formula & symmetry & method & formation energy from the elements [eV atom⁻¹] \\
\hline
trigonal SrCaNi$_{3}$ & P3m1 & r2SCAN+rVV10 & -0.04 \\